First-principles data

* BaSmCuO₂(BO₃) [P4bm]: r²SCAN (remark: 4f levels left out) energy above hull 0.0 meV/atom, density 6.54 g/cm³, net moment without 4f moments 0.00 μB per formula unit
* β-Ga2O3 [C2/m], Ge on Ga's site, site 4i at 0.09 0 0.29, in the growth that favours it most: r2SCAN with HSE06 band edges (remark: further charges may be stable) formation energy with Fermi level in mid gap -0.95 eV
* BaIr [P6₃/mmc], neutral V_Ir center (site 1 of 2), 32-atom cell: BLYP density of states within about 0.4 eV of the Fermi level 1.072 states/eV per atom
* CuHg₂GaSe₄ [I4̄]: r2SCAN+rVV10 sunlight absorbed by an opaque piece 69 %, daylight through a 10 nm film 47 %, width of hyperbolic range 0.00 eV, mean interband ε2 from 800 to 2500 nm 3.5
* sodium yttrium oxide [C2/c]: r²SCAN energy above hull 0.0 meV/atom, cohesive energy 5.77 eV/atom, density 4.40 g/cm³
* Sc₃Rh₇P₄ [C2/m]: r2SCAN+rVV10, from the optical spectrum plasma energy of the free electrons 2.91 eV
* BaPt₂AlSn [P2₁/m]: r²SCAN states at the Fermi level per eV per atom of its element (Ba 5d) 0.64, states at the Fermi level per eV per atom of its element (Pt 5d) 0.31, states at the Fermi level per eV per atom of its element (Al 3p) 0.88, states at the Fermi level per eV per atom of its element (Sn 5s) 0.065, states at the Fermi level per eV per atom of its element (Sn 5p) 0.57
* Ta₃Rh₅ [Cmmm]: HSE06 lowest optical phonon at the zone centre (negative if imaginary) 105.9 cm⁻¹
* Cu₃SnSe₂S₂ [C2]: r²SCAN states at the Fermi level 0.48 per eV per atom
* a-As–Te–Se (25 at.% As, 21 at.% Te and 54 at.% Se): r2SCAN+rVV10 (remark: a learned potential made the glass) harmonic heat capacity (100 K) 0.211 J/(g K), harmonic heat capacity (150 K) 0.243 J/(g K), harmonic heat capacity (200 K) 0.259 J/(g K), harmonic heat capacity (250 K) 0.267 J/(g K), harmonic heat capacity (300 K) 0.272 J/(g K), harmonic heat capacity (400 K) 0.276 J/(g K)
* Fr₂PdCl₅ [P4/mmm]: r2SCAN+rVV10 volume 33 Å³/atom
* Cu₂BeSiTe₄ [I4̄2m], free holes: HSE06+SOC Seebeck coefficient at 900 K (doping 1e+18 per cm³) 238 μV/K, Seebeck coefficient at 900 K (doping 1e+19 per cm³) 376 μV/K, Seebeck coefficient at 900 K (doping 1e+20 per cm³) 211 μV/K, Seebeck coefficient at 900 K (doping 1e+21 per cm³) 91 μV/K
* CsPuTe2 [R-3m]: r2SCAN+rVV10 mean Bader charge (Cs) 0.76 e, mean Bader charge (Pu) 1.63 e, mean Bader charge (Te) -1.19 e
* Co3H [P63/mmc], double counting: fixed, kelvin: 600: PBEsol+DMFT at 600 K with a fixed double counting magnetic ions' share of the states at the poorer edge of the gap by DMFT, taken as 0 if there is no gap or a wide band sets it 0.00 %
* thallium chlorate [R3m]: r²SCAN theoretical least direct gap with spin-orbit coupling 4.64 eV
* BaPdP [P21/c]: r2SCAN+rVV10 volume 25 Å³/atom
* AuAsTeO6 [P-31c]: r²SCAN interband ε2 (0.5 eV) 0.50, interband ε2 (0.75 eV) 1.7, interband ε2 (1 eV) 1.9, interband ε2 (1.25 eV) 2.0, interband ε2 (1.5 eV) 1.7, interband ε2 (2 eV) 1.5
* RaGa₂SiSe₆ [P1]: r2SCAN+rVV10 nearest neighbours (Si–Se) 2.27 Å, nearest neighbours (Ga–Se) 2.37 Å, nearest neighbours (Ra–Se) 3.59 Å
* TiMn₂Si [Fm3̄m]: r²SCAN (remark: doubtful) volume 12 Å³/atom
* C₈H₁₀N₄NiO₆S₂ [P1̄]: r2SCAN+rVV10 rms displacement at 298 K (Ni, a) 0.121 Å, rms displacement at 298 K (Ni, b) 0.117 Å, rms displacement at 298 K (Ni, c) 0.092 Å, rms displacement at 298 K (C, a) 0.116 Å, rms displacement at 298 K (C, b) 0.113 Å, rms displacement at 298 K (C, c) 0.093 Å
* InAl₃Sb₄ [P4̄3m], Hᵢ center: r2SCAN+rVV10 with HSE06 band edges transition level above valence band (+1/-1) 0.54 eV, transition level below conduction band (+1/-1) 0.96 eV
* MgZn7Ga12 [R-3]: r²SCAN width of hyperbolic range 0.00 eV, mean interband ε2 from 800 to 2500 nm 111
* stannite-type Cu₂CoSiS₄: r²SCAN mean electron effective mass 3.20 m_e
* SrMg(SO₄)₂ [R3̄], at 300 K: r²SCAN lattice thermal conductivity (a) 2.4 W/(m K), lattice thermal conductivity (b) 2.4 W/(m K), lattice thermal conductivity (c) 1.6 W/(m K)
* BaZnGaF7 [P21/c]: r²SCAN r2SCAN gap without the coupling 5.68 eV
* NdIr₂Ge₂ [P4/nmm]: r²SCAN states at the Fermi level 0.49 per eV per atom
* Zr3Al [Pm-3n]: r²SCAN field gradient Vzz (Zr) 13.5 ×10²¹ V/m², field gradient's asymmetry (Zr) 0.00, quadrupole coupling size (Zr) 57.6 MHz, highest NQR line (Zr) 17.3 MHz, field gradient Vzz (Al) 0.00 ×10²¹ V/m²
* 1T-hafnium disulfide: r²SCAN rms displacement along one axis (S, 0 K) 4.8 pm, rms displacement along one axis (S, 300 K) 9.2 pm, rms displacement along one axis (Hf, 0 K) 3.5 pm, rms displacement along one axis (Hf, 300 K) 9.7 pm
* In₂AlN₃ [Cmc2₁], free holes: HSE06+SOC Seebeck coefficient at 300 K (doping 1e+18 per cm³) 624 μV/K, Seebeck coefficient at 300 K (doping 1e+19 per cm³) 428 μV/K, Seebeck coefficient at 300 K (doping 1e+20 per cm³) 241 μV/K, Seebeck coefficient at 300 K (doping 1e+21 per cm³) 101 μV/K
* Ge4TeSe3 [R3m], neutral Te vacancy, Te-rich: r2SCAN+rVV10 change of net moment 0.0 μB
* β-silicon nitride, interstitial Br (Brᵢ) diffusion, -1 charge state: CCSD(T) embedded in RPA+ (remark: In this method r2SCAN's two structures are level within 0.03 eV, so they probably aren't its own minimum and saddle, and its own barrier may be higher; this method missed its lab check) migration barrier (along [0 0 1]) 0.02 eV
* Kr [P63/mmc]: HSEsol mean electron effective mass 0.53 m_e; vs measured: Kr (solid, Fm-3m): electron mass 0.5 m_e (from Wannier series of methyl iodide impurity, impurity absorption spectra)